Crystal  Space group  System  Functional  Remark  Result
At₅Fr₂Li₃  C2/m, No. 12  -  r2SCAN+rVV10  -  volume per atom 42.0 A^3/atom
Br₆I₈Pt₇  Cmce, No. 64  -  r²SCAN  -  bulk modulus B 7 GPa
calcium indate (CaIn₂O₄)  Fd3̄m, No. 227  positive charge carriers (holes)  HSE06 + spin-orbit coupling  -  peak thermoelectric power factor per relaxation time at 300 K 39 ×10¹⁰ W/(m K² s); peak thermoelectric power factor per relaxation time at 600 K 47 ×10¹⁰ W/(m K² s); peak thermoelectric power factor per relaxation time at 900 K 45 ×10¹⁰ W/(m K² s)
Bi₂Ge₃O₉  P6₃/m, No. 176  antimony on the germanium site  HSE  -  (1+/1−) thermodynamic transition level above the valence band edge 2.51 eV; (1+/1−) thermodynamic transition level below the conduction band edge 2.02 eV
Hf₂ScZn  I4/mmm, No. 139  -  r²SCAN  -  reflectivity at 450 nm 47 %; reflectivity at 550 nm 53 %; reflectivity at 633 nm 51 %; reflectivity at 650 nm 51 %
Br₇Cd₂Rb₃  I4/mmm, No. 139  -  r2SCAN+rVV10  -  electron occupation of the 4p subshell per rubidium atom 6.0; occupied Rb 4p band center relative to the valence band maximum -9.34 eV; electron occupation of the 4d subshell per cadmium atom 10; occupied Cd 4d band center relative to the valence band maximum -7.20 eV; electron occupation of the 4p subshell per bromine atom 5.7; occupied Br 4p band center relative to the valence band maximum -1.16 eV
CuNiP₂Sr₂  Amm2, No. 38  -  HSE  doubtful  D(E) averaged from about 0.4 eV below to about 0.4 eV above EF 0.218 states/eV per atom
CdCl₃Li  Pm3̄m, No. 221  -  GGA-PBEsol  -  ν_VRH 0.356; longitudinal sound speed in the polycrystalline material 4.290 km/s; isotropic aggregate VS 2.029 km/s; θD from the mean sound velocity 227.1 K
Mg2LaRh  Cmcm  -  HSE  doubtful: it includes the strain energy of another functional's geometry  E_f -0.57 eV per atom
AlSc₂Zn₃  P6₃/mmc, No. 194  -  GGA-PBEsol  -  D(E) averaged from about 0.4 eV below to about 0.4 eV above EF 0.778 states/eV per atom
tungsten aluminum boride MAB phase  -  -  r²SCAN  -  plasma frequency 3.5 eV; Fermi velocity vF (rms) 0.54 ×10⁶ m/s; logarithmic average phonon frequency ω_log 25 meV; α²F(ω)/ω-weighted RMS phonon energy 38 meV; λ⟨(ħω)²⟩ 350 meV²; phonon energy at 50% of the integrated e-ph coupling strength λ 21 meV
LiMnNiSn  F4̄3m, No. 216  -  r²SCAN  -  maximum magnetic moment on an individual atom 3.91 μB; spontaneous magnetization 0.83 T; magnitude of the spin polarisation P at the Fermi energy 30 %; energy of the lowest non-ferromagnetic order relative to the ferromagnetic state 149.9 meV per magnetic atom